Simulation summary

## AgMn$_2$PaO$_6$ (R3, rhombohedral)
r2SCAN+U results
depth of the other spin channel's band edge below the valence band maximum: 0.46 eV
fully spin-polarised energy range at the bottom of the conduction band: 1.17 eV

## LaCrWO$_6$ (P-31c, trigonal)
r2SCAN+U results
depth of the other spin channel's band edge below the valence band maximum: 1.34 eV
fully spin-polarised energy range at the bottom of the conduction band: 0.10 eV

## Rb2Pt3USe6 (Fmmm)
r2SCAN+rVV10 results
depth of the other spin channel's band edge below the valence band maximum: 0.42 eV
fully spin-polarised energy range at the bottom of the conduction band: 0.49 eV

## C$_{14}$H$_{12}$CoN$_4$O$_5$ (C2/m, monoclinic)
r2SCAN+rVV10 results
depth of the other spin channel's band edge below the valence band maximum: 0.35 eV
fully spin-polarised energy range at the bottom of the conduction band: 0.01 eV

## C$_{20}$H$_{14}$CuN$_{10}$O$_{14}$S$_4$ (P-1, triclinic)
r2SCAN+rVV10 results
depth of the other spin channel's band edge below the valence band maximum: 0.01 eV
fully spin-polarised energy range at the bottom of the conduction band: 0.16 eV

## Ru$_2$OF$_5$ (P3$_1$21, trigonal)
r²SCAN results
depth of the other spin channel's band edge below the valence band maximum: 0.05 eV
fully spin-polarised energy range at the bottom of the conduction band: 0.02 eV

## RbEuIrH$_6$ (F-43m, cubic)
r²SCAN results
depth of the other spin channel's band edge below the valence band maximum: 2.69 eV
fully spin-polarised energy range at the bottom of the conduction band: 0.17 eV

## Cs$_4$LiPu$_3$O$_{12}$ (I4/m, tetragonal)
r2SCAN+U results
depth of the other spin channel's band edge below the valence band maximum: 0.25 eV
fully spin-polarised energy range at the bottom of the conduction band: 0.43 eV

## RaAm(PO$_4$)$_2$ (C2/c, monoclinic)
r²SCAN results
depth of the other spin channel's band edge below the valence band maximum: 0.46 eV
fully spin-polarised energy range at the bottom of the conduction band: 2.09 eV

## Li$_2$LaGdF$_8$ (I-4, tetragonal)
r²SCAN results
depth of the other spin channel's band edge below the valence band maximum: 0.27 eV
fully spin-polarised energy range at the bottom of the conduction band: 0.83 eV

## CuAu2F8 (P21/c)
r2SCAN+U results
depth of the other spin channel's band edge below the valence band maximum: 0.03 eV
fully spin-polarised energy range at the bottom of the conduction band: 0.38 eV

## K$_3$PuF$_6$ (P2$_1$/c, monoclinic)
r2SCAN+U results
depth of the other spin channel's band edge below the valence band maximum: 4.42 eV
fully spin-polarised energy range at the bottom of the conduction band: 0.34 eV